Calculated properties

Task: estimate the r²SCAN result for Bi2PtNi in P-3m1.
Answer: volume 21.1 Å³/atom

Task: estimate the r²SCAN result for NiCd in Fd-3m.
Answer: Curie temperature 191 K, mean field temperature 373 K, Curie Weiss temperature 359 K and magnon bandwidth 659 meV

Q: What does r2SCAN+rVV10 give for a neutral Al vacancy defect in AlIn2As3 in I-4m2 (aluminum-rich environment)?
A: The unrelaxed formation energy is 4.56 eV.

Q: What does PBEsol give for Y2Sm3Mg in P4/mmm?
A: The volume is 31.4 Å³/atom.

Q: What does r2SCAN+rVV10 shifted to the HSE06 gap give for Hg3GeO4 in P1?
A: The refractive index at long wavelengths is 2.26, the electronic permittivity is 5.10, the refractive index at 589 nm is 2.39, the birefringence at long wavelengths is 0.424, the birefringence at 589 nm is 0.514 and the Abbe number is 11.

Q: What does r²SCAN give for Cr3Si on AlGaSb2(001)?
A: The interface energy is 2.07 J/m².

Q: What does r2SCAN+rVV10 with HSE06 band edges give for Al replacing Mg in Mg2BrCl3 in R-3m (lattice site 9e (0.5, 0, 0), growth environment where the defect forms most readily)?
A: The formation energy with Fermi level in mid gap is 0.22 eV.

Task: estimate the r²SCAN result for LiBa4OsO4(BO3)2 in I-42m.
Answer: magnetic moment 0.00 μB/atom